Computed values

According to PBE+D3(BJ), a two-dimensional (2D) nanosheet of PtTe2 (bilayer, 0° twist, Te atop Te) has a binding energy of the two layers of 0.295 J/m². According to r2SCAN+D3(BJ), a sheet of CdBr2 (two layers, turned 180°, Br over a deeper Br) has a binding energy of the two layers of 0.186 J/m². At the r2SCAN+rVV10 level, a sheet of PtSe2 (two layers, turned 180°, Se over a deeper Se) shows a binding energy of the two layers of 0.320 J/m². According to PET-OMat-S+D3(BJ) (machine-learned potential), a two-dimensional (2D) nanosheet of BiSbSe3 (double layer, interlayer rotation 180°, Se over a subsurface Se site) has a binding energy of the two layers of 0.359 J/m². According to PET-OMAD-S+D3(BJ) (machine-learned potential), a sheet of SnS2 (two layers, turned 180°, S over a deeper S) has a binding energy of the two layers of 0.472 J/m². According to LDA, a two-dimensional (2D) nanosheet of ScGaS3 (bilayer, 0° twist, S atop S) has a binding energy of the two layers of 0.125 J/m². At the revPBE+D3(BJ) level, a two-dimensional (2D) nanosheet of InS (two monolayers stacked with a 180° twist, sulfur over hollow sites) shows a binding energy of the two layers of 0.461 J/m². According to PBEsol+D3, a two-dimensional (2D) nanosheet of BiSbSe2Te (2L, θ = 180°, Se atop Se) (remark: doubtful: it includes the strain energy of another functional's geometry) has a binding energy of the two layers of 0.213 J/m². According to PET-MAD-S 1.6+D3(BJ) (machine-learned potential), a two-dimensional (2D) nanosheet of WS2 (bilayer, 0° twist, S atop S) has a binding energy of the two layers of 0.309 J/m². At the LDA level, a two-dimensional (2D) nanosheet of MoSTe (180°-twisted bilayer, S-on-Mo stacking) shows a binding energy of the two layers of 0.247 J/m². According to PBE+D3(BJ), a two-dimensional (2D) nanosheet of ordered In0.5Ga0.5Se (two monolayers stacked with a 180° twist, selenium over hollow sites) has a binding energy of the two layers of 0.300 J/m². At the SevenNet-l3i5+D3(BJ) (machine-learned potential) level, a sheet of Bi2Se2Te (two layers, parallel, Se over Te) shows a binding energy of the two layers of 0.401 J/m². At the r2SCAN+D3(BJ) level, a two-dimensional (2D) nanosheet of PbI2 (double layer, interlayer rotation 180°, I over a subsurface I site) shows a binding energy of the two layers of 0.160 J/m². According to rev-vdW-DF2, a sheet of LuTlPI (two layers, turned 180°, Tl over I) has a binding energy of the two layers of 0.147 J/m². According to PBE+D3(BJ), a two-dimensional (2D) nanosheet of BiSbS3 (180°-twisted bilayer, S-on-Bi stacking) has a binding energy of the two layers of 0.336 J/m². At the LDA level, a two-dimensional (2D) nanosheet of ZrCl (bilayer, 0° twist, Cl atop Cl) shows a binding energy of the two layers of 0.115 J/m².